Computed values

compound; symmetry; theory; result
Al4 Co3 Cu2 Nb3; C222, orthorhombic; MACE-MPA-0 (machine-learned potential); "volume of the conventional unit cell 346.3 Å³; number of atoms in the cell 24; volume per atom 14.43 Å³"
H2 Na4 O3; I4/mmm, tetragonal; r2SCAN+rVV10; "unit cell volume 225.7 Å³; number of formula units Z 2; volume per atom 12.54 Å³"
Co15 Lu2 Zn2; R-3m, rhombohedral; DFT (r2SCAN); "unit cell volume (hexagonal axes) 717.6 Å³; number of atoms in the cell 57"
Ag4 Sb2 Sr1; R-3m, rhombohedral; DFT (r2SCAN); unit-cell volume (hexagonal axes, Z = 3) 494.3 Å³
Co1 Mn1 Pd3 Pt3; Pmm2, orthorhombic; SevenNet-l3i5 (machine-learned potential); "cell volume (8 atoms) 119.8 Å³; volume per atom 14.98 Å³"
N1 Ta1 Ti3; Pm-3m, cubic; DFT (r2SCAN); unit cell volume (5 atoms) 72.20 Å³
F8 Nb1 Ni1; P-1, triclinic; r2SCAN+U+rVV10; "volume of the unit cell 260.2 Å³; number of atoms in the cell 20"
Al5 Sb3 Te3; Pmm2, orthorhombic; hybrid DFT (HSE06); "conventional cell volume 340.3 Å³; number of formula units Z 1"
C4 Ti2 W1 Zr1; R3m, rhombohedral; DFT (PBEsol); "unit cell volume (hexagonal axes, 24 atoms) 255.1 Å³; volume per atom 10.63 Å³"
SrCu4O3; Pmmm; DFT (r2SCAN); "cell volume 305.5 Å³; number of formula units Z 3; volume per atom 12.73 Å³"
Pt3Cu2ZnH2; P4/mmm; DFT (r2SCAN); "cell volume (Z = 1) 88.00 Å³; volume per atom 11.00 Å³"
Cu4 Ge2 Hf3; P-62m, hexagonal; DFT (LDA); "unit cell volume 132.3 Å³; number of atoms in the cell 9"
β-CuBr; P63mc, hexagonal; GFN1-xTB (tight binding); cell volume V (Z = 2) 98.13 Å³
Ni1 Ti1 Zr2; P4/mmm, tetragonal; PET-OMat-S (machine-learned potential); "unit-cell volume 72.69 Å³; number of atoms in the cell 4; volume per atom 18.17 Å³"
NaCl-type SrO; -; r2SCAN+rVV10; "unit-cell volume (8 atoms) 136.0 Å³; volume per atom 17.00 Å³"
W3Mo3Pt2; P-4m2; EAM (force field); "unit cell volume 135.3 Å³; number of atoms in the cell 8"
H5 Na1 Rb4; R-3m, rhombohedral; hybrid DFT (HSE06); "unit-cell volume (hexagonal axes) 732.0 Å³; number of formula units Z 3"
PN2Cl5; P1; rev-vdW-DF2; "unit-cell volume 208.9 Å³; number of atoms in the cell 8"
γ-TiCu; P4/nmm; MACE-MPA-0 (machine-learned potential); "volume of the unit cell 57.64 Å³; number of formula units Z 2; volume per atom 14.41 Å³"
B8 Ba1 Li1; P4mm, tetragonal; DFT (r2SCAN); unit cell volume (30 atoms) 310.2 Å³
CuSnF6; I4/m; DFT (PBEsol); "cell volume V 239.7 Å³; number of formula units Z 2"
Co1 Ir1 Sc4; P4/mmm, tetragonal; TPSS; cell volume V (6 atoms) 115.9 Å³
Ge2STe; P4/mmm; CHGNet 0.3.0 (machine-learned potential); "volume of the conventional unit cell 95.91 Å³; number of formula units Z 1; volume per atom 23.98 Å³"
Ca3Mg2Cu; Cmcm; DFT (r2SCAN); unit cell volume (24 atoms) 689.0 Å³